Computed values

* Rb2SrSe2O8 [R-3m]: hybrid DFT (HSE06) unit-cell volume (hexagonal axes) 647.8 Å³, number of formula units Z 3
* CuInTe2 [I-42d]: DFT-PBEsol unit cell volume (Z = 4) 473.0 Å³
* B1 lutetium nitride: PBE+D3(BJ) unit cell volume (Z = 4) 103.5 Å³
* CrB2 [P63/mmc]: DFT (r2SCAN) conventional cell volume 48.24 Å³, number of formula units Z 2
* Sr2AlTaO6 [C2/m]: hybrid DFT (HSE06) unit-cell volume (Z = 2) 235.3 Å³, volume per atom 11.76 Å³
* Ho4Pd3AgAs4 [Pm]: DFT (r2SCAN) conventional cell volume (12 atoms) 231.2 Å³
* CuMg4O5 [C2/m]: r²SCAN+rVV10 volume of the conventional unit cell 372.0 Å³, number of atoms in the cell 40
* Mg7Cd8SnSi16P32 [P-4]: r²SCANh volume of the conventional unit cell 1352 Å³, number of formula units Z 1
* BAlAsSb [Pmm2]: DFT (LDA) volume of the unit cell 81.61 Å³, number of atoms in the cell 4, volume per atom 20.40 Å³
* Sc2Hf2CoIrCu2 [P-4m2]: DFT-PBEsol cell volume V (Z = 1) 128.5 Å³
* SnTe2 [R-3m]: DFT (LDA) unit cell volume (hexagonal axes, Z = 3) 270.9 Å³
* Cs2OsO4Cl2 [P-4]: r²SCAN+rVV10 unit cell volume (Z = 1) 256.8 Å³
* CaAsO2Cl [P2_1/m]: PBEsol+D3(BJ) conventional cell volume 168.6 Å³, number of atoms in the cell 10
* β-AlGaO3: SevenNet-0 (machine-learned potential) volume of the unit cell 207.7 Å³, number of formula units Z 4
* PbGeBr6 [P312]: vdW-DF-C09 conventional cell volume (Z = 1) 262.6 Å³
* AgPtCuAl5 [Cmcm]: MACE-MPA-0 (machine-learned potential) cell volume V (Z = 4) 492.6 Å³
* Cs2CuPBr6 [P4/mmm]: DFT (r2SCAN) volume of the unit cell 300.1 Å³, number of formula units Z 1
* Sr2FeRhO6 [P4/mmm]: DFT (r2SCAN) volume of the conventional unit cell 117.6 Å³, number of atoms in the cell 10, volume per atom 11.76 Å³
* AuBr (gold(I) bromide) [Fm-3m]: DFT (r2SCAN) cell volume 191.9 Å³, number of formula units Z 4
* Ac2InO2 [I4/mmm]: DFT (r2SCAN) unit-cell volume 263.0 Å³, number of atoms in the cell 10
* K2MgCoF6 [Fm-3m]: r²SCAN+U volume of the unit cell 521.2 Å³, number of formula units Z 4, volume per atom 13.03 Å³
* Au2GaAl3 [P-4m2]: DFT-PBEsol unit cell volume (6 atoms) 108.5 Å³
* Nb3C4 [Immm]: DFT-PBEsol cell volume 142.2 Å³, number of formula units Z 2
* SmCuP2 [I4/mmm]: DFT (r2SCAN) cell volume V (Z = 4) 281.4 Å³